Computed values

Q: What does r²SCAN+rVV10 give for a self-trapped electron polaron in SiS2-type BeI2 (remark: no self-trapped carrier was found)?
A: The self-trapping energy is 0.00 eV.

Q: What does r²SCAN+U give for CoF3Tl (space group Pm-3m)?
A: The calculated bandgap energy is 3.83 eV.

Task: estimate the DFT-r2SCAN result for BaMgO7Si2Sr (space group P21).
Answer: elastic stiffness C44 55.3 GPa, elastic stiffness C55 46.0 GPa, elastic stiffness C66 42.1 GPa, elastic stiffness C15 -2.4 GPa, elastic stiffness C25 1.6 GPa and elastic stiffness C35 -2.9 GPa

Task: estimate the rev-vdW-DF2 result for BI2Th2 (space group R-3m).
Answer: E_form -0.84 eV atom⁻¹